Simulation summary

Calculations on FePt4ZnGa2 [P4/mmm] with r2SCAN yield a total magnetic moment of 0.00 μB/formula unit.

With r2SCAN0, we obtain for β-calcium orthosilicate [P2_1/c] a total magnetic moment of 0.00 μB per formula unit.